{"formula": "NbCd3", "sg": "#221", "xc": "PET-OMAD-S (machine-learned potential)", "lowest optical-branch frequency at the BZ center (negative for an imaginary mode) [cm^-1]": 108.6, "orientation-averaged linear thermal expansion coefficient αL(300 K) [×10⁻⁶ K⁻¹]": 12.52, "mean Gruneisen parameter ⟨γ⟩ (300 K)": 1.920, "isobaric heat capacity at 300 K [J/(mol K)]": 98.72, "S at 298.15 K [J/(mol K)]": 157.96}
{"formula": "ScZrNiCu", "sg": "#38", "xc": "r²SCAN", "E_hull [meV per atom]": 39, "cohesive energy per atom [eV per atom]": 4.89, "D(EF) [per eV per atom]": 0.73, "bare Sommerfeld coefficient [mJ/(mol K²)]": 6.84, "crystallographic density Dx [g/cm³]": 6.34}